Computed values

[r2SCAN] Pt2AuGe4 [C2/m] (remark: elastically unstable): elastic constant (C11) = 148 GPa, elastic constant (C12) = 109 GPa, elastic constant (C13) = 89.7 GPa, elastic constant (C22) = 142 GPa, elastic constant (C23) = 75.9 GPa, elastic constant (C33) = 237 GPa